First-principles data

crystal  space group  functional  cell volume per atom [Å3/atom]
orthorhombic Sr2Ba2O3  Cmm2, orthorhombic  LDA  27.2
hexagonal Be3V  P63/mmc, hexagonal  r²SCAN  9.3
monoclinic PaMnLiO5  C2/c, monoclinic  r2SCAN+U  10.6
Cu2ZnGeTeSe3  P1  PBEsol  22.6